First-principles data

monoclinic ScOCl (C2/m, monoclinic)
functional: rVV10
unit cell volume: 437.6 Å³
number of formula units Z: 8

tetragonal BiCuOS (P4/nmm, tetragonal)
functional: MACE-MPA-0 (machine-learned potential)
conventional cell volume (Z = 2): 131.9 Å³

Co2TiGa (Fm-3m)
functional: PBEsol
unit-cell volume: 190.6 Å³
number of atoms in the cell: 16

Ga3InNAs3 (Amm2)
functional: BEEF-vdW
volume of the unit cell (16 atoms): 357.5 Å³

triclinic RbHSO<sub>4</sub> (P1, triclinic)
functional: HSE06
unit cell volume: 110.7 Å³
number of formula units Z: 1
volume per atom: 15.82 Å³

triclinic FeThI<sub>5</sub>Br (P-1, triclinic)
functional: r²SCAN+U+rVV10
unit cell volume (16 atoms): 673.3 Å³

Pb2BiSbSe5 (Cm)
functional: r2SCAN
unit-cell volume (18 atoms): 559.2 Å³
volume per atom: 31.07 Å³

tetragonal W<sub>5</sub>Se<sub>2</sub> (I4/mmm, tetragonal)
functional: optPBE-vdW
volume of the unit cell (Z = 2): 252.9 Å³